Computed values

- LaY2Fe9 (space group R-3m): r2SCAN normalized volume derivative of the magnetic moment, (V/M)(dM/dV) 0.82, K 91.3 GPa
- FePt₂Au (space group R3̄m, No. 166): r2SCAN normalized volume derivative of the magnetic moment, (V/M)(dM/dV) 0.41, K 195 GPa
- Ba₈P₅ (space group C2/m, No. 12): r2SCAN+rVV10 normalized volume derivative of the magnetic moment, (V/M)(dM/dV) -0.41, K 16.5 GPa
- GdPdAl (space group Pnma): r2SCAN normalized volume derivative of the magnetic moment, (V/M)(dM/dV) 0.06, K 98.9 GPa